DFT results

Task: estimate the r²SCAN result for triclinic Ag₅Pd₂F₁₂ (space group P1̄).
Answer: E_form -1.33 eV per atom

Q: What does LDA give for L12 Pt₃In (space group Pm3̄m)?
A: The softest optical mode frequency at q = 0 (negative if unstable) is 104.8 1/cm.

Task: estimate the r²SCAN+rVV10 result for monoclinic C₁₃H₁₄Cl₂CoN₂ (space group P2₁/m).
Answer: electric field gradient (EFG) Vzz at nitrogen nuclei -5.80 ×10²¹ V/m², electric field gradient asymmetry η at the nitrogen nucleus 0.06, N NQCC (absolute value) 2.87 MHz, highest ν_NQR(N) 2.19 MHz, electric field gradient (EFG) Vzz at cobalt nuclei -6.29 ×10²¹ V/m² and electric field gradient asymmetry η at the cobalt nucleus 0.69

Q: What does r²SCAN give for tetragonal NiRhIr₄ (space group P4/mmm)?
A: The net spin moment is 0.00 μB per atom.

Q: What does r²SCAN with HSE06 band edges give for a copper-site vacancy in triclinic Cu₂ZnSnSe₃S (space group P1) (site at 0.3 0.76 0.53, multiplicity 1, Wyckoff letter a)?
A: The ε(0/−) − Ev is 0.03 eV and the Ec − ε(0/−) is 0.87 eV.

Q: What does r²SCAN+rVV10 give for the Ca(100)/TiSi₂(010) [Cmcm] interface?
A: The minimum interfacial distance is 2.89 Å and the V_CPD is -2.46 eV.

Task: estimate the r²SCAN result for monoclinic ZrPdPt₄ (space group C2/m).
Answer: Fermi-level DOS projected onto Zr 4d orbitals (per eV per Zr atom) 0.43, Fermi-level DOS projected onto Pd 4d orbitals (per eV per Pd atom) 0.52 and Fermi-level DOS projected onto Pt 5d orbitals (per eV per Pt atom) 0.45

Task: estimate the r²SCAN result for MnCoAl2 (space group P4/mmm).
Answer: net spin moment 0.64 μB per atom

Task: estimate the r²SCAN shifted to the HSE06 gap result for monoclinic SrZrSiO₅ (space group C2/c).
Answer: refractive index at 589 nm nearly normal to the bc plane 1.78, refractive index along the b axis at 589 nm 1.82 and principal refractive index at 589 nm (axis inclined 6° to c) 1.87

Task: estimate the r²SCAN result for cubic In₃Ga (space group Fm3̄m).
Answer: mean atomic volume 24.6 Å³ per atom

Task: estimate the r²SCAN result for monoclinic VCo₃Pd₂ (space group C2/m) (remark: doubtful).
Answer: net spin moment 0.58 μB per atom

Task: estimate the rev-vdW-DF2 result for Bi2S2Te (space group C2/m) (+1.5% uniaxial strain along [100]).
Answer: mean atomic volume 29.5 Å³ per atom

Task: estimate the r²SCAN with HSE06 band edges result for a tin-site vacancy in triclinic Cu₂ZnSnSeS₃ (space group P1) (remark: further charges may be stable).
Answer: zero-phonon line (ZPL) for hole capture at q = 0 0.65 eV, Franck–Condon shift for hole capture at charge 0 0.17 eV, average phonon energy for hole capture in charge state 0 17 meV, S (Huang–Rhys, lower bound) for h⁺ capture at q = 0 10.0, classical nonradiative hole-trapping barrier (defect charge 0 before capture) 0.34 eV and luminescence band maximum for radiative capture of a hole by the defect with charge 0 0.48 eV

Task: estimate the HSE06 result for rhombohedral Ag₂Zn₃In₃ (space group R32).
Answer: mean atomic volume 19.5 Å³ per atom

Task: estimate the r²SCAN result for Sc4SeS5 (space group C2/m) (at 300 K).
Answer: phonon thermal conductivity 5.2 W/m·K, isotopically pure lattice thermal conductivity 5.3 W/m·K, lattice thermal conductivity κL for 100 nm grains 3.6 W/m·K, lattice thermal diffusivity (D_lat) 3.1 mm²/s, ρc_v 1.70 MJ/(m³ K) and heat-capacity-weighted anharmonic linewidth (% of frequency) 1.4

Q: What does r²SCAN give for crystalline NbZrC₂/amorphous HfO₂, with 4.5 interfacial O atoms per nm² (remark: a learned potential made the glass; this method failed its lab check)?
A: The eWF is 3.702 eV.